First-principles data

Mg4PtCu [I422, tetragonal] by r2SCAN -> unit-cell volume 217.8 Å³, number of atoms in the cell 12, volume per atom 18.15 Å³
Mg2BeB2O6 [Pnn2, orthorhombic] by PBEsol -> unit-cell volume (22 atoms) 185.3 Å³
Fe2VS4 [P-1] by r2SCAN -> unit-cell volume (Z = 1) 116.2 Å³, volume per atom 16.60 Å³
Al4NPAs2 [P-4m2, tetragonal] by MACE-MPA-0 (machine-learned potential) (remark: doubtful: it relaxed to a cell whose proportions differ from the given one's by over 8%) -> unit-cell volume 150.3 Å³, number of atoms in the cell 8, volume per atom 18.79 Å³
K6Hg2O [Fm-3m, cubic] by r2SCAN -> unit-cell volume 1410 Å³, number of atoms in the cell 36
ZnGeAs2 [Ama2, orthorhombic] by PBEsol -> unit-cell volume 720.8 Å³, number of formula units Z 8, volume per atom 22.52 Å³
TaNbCSe2 [P3m1, trigonal] by r²SCAN+D3(BJ) -> unit-cell volume (5 atoms) 85.90 Å³
Ti3Ir2NiAl3 [P-62m, hexagonal] by PBEsol -> unit-cell volume 130.5 Å³, number of atoms in the cell 9